First-principles data

crystal & symmetry & method & result \\
\hline
wurtzite zinc oxide & P6$_3$mc & DFT-PBEsol & unit-cell volume 47.18 Å³; number of atoms in the cell 4; volume per atom 11.79 Å³ \\
K$_2$PtBr$_4$ (potassium tetrabromoplatinate(II)) & P4/mmm & DFT-PBE & volume of the conventional unit cell (Z = 1) 252.1 Å³; volume per atom 36.01 Å³ \\
La2AuGe & Fm-3m & DFT-HSE06 & unit-cell volume 432.5 Å³; number of atoms in the cell 16 \\
CsBrCl2 & R-3m & vdW-DF2 & cell volume V (hexagonal axes) 420.6 Å³; number of formula units Z 3 \\
Cu1 Ir1 Mo4 Ta1 W1 & Pmm2 & DFT-HSE06 & unit cell volume (8 atoms) 121.6 Å³ \\
AgCu2AlO4 & I-42m & r2SCAN+rVV10 & unit cell volume (16 atoms) 177.1 Å³; volume per atom 11.07 Å³ \\
Br2 Cl1 Cs1 Pb1 & Cmc2$_1$ & PET-OMat-S (machine-learned potential) & unit cell volume 781.6 Å³; number of atoms in the cell 20 \\
Li2Cu2TiS4 & I-42m & DFT-r2SCAN & cell volume (Z = 2) 341.0 Å³ \\
epsilon-tantalum nitride & P$\bar{6}$2m & DFT-PBEsol & unit cell volume (6 atoms) 67.45 Å³; volume per atom 11.24 Å³ \\
matlockite-type calcium hydride bromide & - & HSE06+D3 & volume of the conventional unit cell 109.9 Å³; number of atoms in the cell 6 \\
Ag$_3$SbS$_3$ (silver thioantimonite) & P2$_1$/c & DFT-r2SCAN & unit cell volume (28 atoms) 622.4 Å³ \\
lanthanum indium telluride LaInTe$_2$ & R3m & r2SCAN+rVV10 & unit cell volume (hexagonal axes) 446.3 Å³; number of atoms in the cell 12 \\
tungsten tantalum niobium carbide WTaNb$_2$C$_4$ & P4/mmm & DFT-PBEsol & volume of the unit cell 86.25 Å³; number of formula units Z 1; volume per atom 10.78 Å³ \\
PbSb2O6-type CaSb2O6 & P-31m & PBE0 & conventional cell volume (9 atoms) 120.5 Å³ \\
BaSi5PN9 & P1 & DFT-r2SCAN & cell volume (Z = 1) 187.5 Å³ \\
BaAg2ZnSn & Imm2 & PET-MAD-S 1.6 (machine-learned potential) & conventional cell volume (Z = 2) 250.1 Å³; volume per atom 25.01 Å³ \\